Computed values

## BaGa4Al3 (P4/mmm)
AM05 results
unit cell volume (Z = 1): 168.9 Å³

## RhIn31Te16S32 (P1)
r2SCAN+rVV10 results
volume of the unit cell (Z = 1): 2466 Å³
volume per atom: 30.82 Å³